Calculated properties

Q: What does r2SCAN+rVV10 give for orthorhombic CaPtBi [Pnma, No. 62]?
A: The spectral bandwidth of optical hyperbolicity is 0.00 eV, the C* is 2, the lightness in CIE L*a*b* colour space is 73, the a* (CIE 1976 L*a*b*) is 1, the b* is 2 and the plasma energy (minimum over polarisation directions) is 2.87 eV.

Q: What does r2SCAN+rVV10 give for C11b Zr₂Cu?
A: The spectral bandwidth of optical hyperbolicity is 0.00 eV, the lightness in CIE L*a*b* colour space is 81, the plasma energy (minimum over polarisation directions) is 3.55 eV and the localized surface plasmon resonance quality factor −ε_1/ε_2 at 633 nm is 0.00.

Q: What does DFT-r2SCAN give for rhombohedral Bi₂SI [R3̄m, No. 166]?
A: The spectral bandwidth of optical hyperbolicity is 0.00 eV, the C* is 3, the lightness in CIE L*a*b* colour space is 67, the a* (CIE 1976 L*a*b*) is 1, the b* is -3 and the solar absorptivity of a planar surface is 63 %.

Q: What does DFT-r2SCAN give for cubic SrCuSi [P2₁3, No. 198]?
A: The spectral bandwidth of optical hyperbolicity is 0.00 eV, the C* is 10, the lightness in CIE L*a*b* colour space is 76, the a* (CIE 1976 L*a*b*) is -10, the b* is 3 and the plasma energy (minimum over polarisation directions) is 1.55 eV.